O8TiV5 in Cm, #8 was studied in r2SCAN+U (remark: the magnetic order is undecided), where its largest local moment equals 2.07 Bohr magnetons and its J_s equals 0.08 T. Within r2SCAN shifted to the HSE06 gap + spin-orbit coupling, W2MoTe2Se4 in P3m1 is found to have an ordinary refractive index at 589 nm of 4.52 and a RI at 589 nm (along c) of 3.46. P-type carriers in B6In4O15 in R3, #146 was studied in HSE06 + spin-orbit coupling, where its Seebeck coefficient α for a doping density of 1e+18/cm³ at 900 K equals 754 μV/K, its Seebeck coefficient α for a doping density of 1e+19/cm³ at 900 K equals 556 μV/K, its Seebeck coefficient α for a doping density of 1e+20/cm³ at 900 K equals 357 μV/K and its Seebeck coefficient α for a doping density of 1e+21/cm³ at 900 K equals 152 μV/K. La2Ni in Cmcm was studied in r²SCAN, where its EFG V_zz (Ni) equals 5.44 ×10²¹ V/m², its EFG asymmetry (Ni) equals 0.96, its magnitude of the Ni quadrupole coupling constant equals 21.3 MHz and its max. NQR freq. (Ni) equals 12.2 MHz.